Calculated properties

* orthorhombic Cs2ZnSn3Se8 [P212121, #19]: r2SCAN+rVV10 unit cell volume 1813 Å³, number of formula units Z 4
* Zr3Ti2Zn [P4/mmm]: PET-OMAD-S (machine-learned potential) volume of the conventional unit cell (6 atoms) 114.4 Å³
* WC-type HfS: r²SCAN unit cell volume 34.24 Å³, number of formula units Z 1
* monoclinic LaBiO4 [C2/c, #15]: GGA-PBEsol cell volume V (Z = 4) 351.7 Å³
* cubic Pt [Fm-3m, #225]: SCAN+rVV10 cell volume V (4 atoms) 58.93 Å³, volume per atom 14.73 Å³
* CsRbGa2BrCl5 [Imm2]: GGA-PBEsol unit cell volume 562.6 Å³, number of formula units Z 2
* ZrW2Se8 [P-3m1]: PET-OMat-S+D3(BJ) (machine-learned potential) volume of the conventional unit cell (Z = 1) 309.6 Å³, volume per atom 28.14 Å³
* trigonal Ca11Fe2O14 [P-3m1, #164]: r2SCAN+U unit-cell volume 362.9 Å³, number of formula units Z 1
* monoclinic BeGePAs [Cc, #9]: PET-OMAD-S+D3(BJ) (machine-learned potential) unit cell volume 284.6 Å³, number of formula units Z 4
* monoclinic K2NaAs7 [Cc, #9]: r²SCAN unit cell volume (Z = 4) 1246 Å³
* cubic SrGa2O4 [Fd-3m, #227]: r2SCANh volume of the conventional unit cell 696.3 Å³, number of atoms in the cell 56
* tetragonal FeGe2 [I4/mcm, #140]: GGA-PBEsol cell volume V 165.2 Å³, number of atoms in the cell 12, volume per atom 13.77 Å³
* orthorhombic AlSi3 [Imma, #74]: r²SCAN conventional cell volume 1230 Å³, number of formula units Z 16
* monoclinic Pb2BiNbO6 [C2/m, #12]: HSE conventional cell volume 299.5 Å³, number of formula units Z 2
* Cs2LaInCl6 [P21/c]: r2SCAN+rVV10 unit cell volume (Z = 2) 720.6 Å³, volume per atom 36.03 Å³
* trigonal InBP2 [P3m1, #156]: GGA-PBEsol cell volume V (8 atoms) 141.7 Å³, volume per atom 17.71 Å³
* monoclinic ScSbSe3 [C2/c, #15]: r2SCAN+rVV10 unit cell volume 1096 Å³, number of atoms in the cell 40
* hexagonal KBN [P-6, #174]: r²SCAN cell volume V (9 atoms) 271.1 Å³
* orthorhombic ZrGeO4 [Cmmm, #65]: GGA-PBEsol unit-cell volume 133.6 Å³, number of atoms in the cell 12
* orthorhombic CaAsF [Cmcm, #63]: r²SCAN unit cell volume (12 atoms) 218.5 Å³
* trigonal Li2ZrBr6 [P-31c, #163]: r²SCAN cell volume 487.8 Å³, number of formula units Z 2
* orthorhombic KNO2 [Imm2, #44]: AM05 cell volume V 149.3 Å³, number of formula units Z 2, volume per atom 18.66 Å³
* monoclinic C6H13NO4 [P2/c, #13]: r2SCAN+rVV10 cell volume V (48 atoms) 415.7 Å³
* orthorhombic SnSi2C3 [Imm2, #44]: LDA volume of the unit cell (Z = 2) 164.1 Å³
* orthorhombic SrPtSn3 [Fmm2, #42]: GGA-PBEsol cell volume V 515.6 Å³, number of atoms in the cell 20
* Si3C2Ge [I-4m2]: r²SCAN cell volume V 158.3 Å³, number of formula units Z 2, volume per atom 13.19 Å³
* trigonal ZnPtF6 [P-31c, #163]: GGA-PBEsol cell volume V (Z = 2) 195.8 Å³, volume per atom 12.24 Å³
* orthorhombic NbSi [Pnma, #62]: PET-OMAD-S (machine-learned potential) unit cell volume 121.2 Å³, number of atoms in the cell 8
* orthorhombic PdAg3 [Pmmn, #59]: r²SCAN cell volume (8 atoms) 133.0 Å³
* PtAuAl4 [P4/mmm]: r²SCAN conventional cell volume 105.7 Å³, number of formula units Z 1
* SrPt3O6 [Immm]: r²SCAN volume of the conventional unit cell (Z = 4) 471.6 Å³
* trigonal K5La3As2S2 [P-3m1, #164]: r2SCAN+rVV10 cell volume 501.4 Å³, number of atoms in the cell 12, volume per atom 41.78 Å³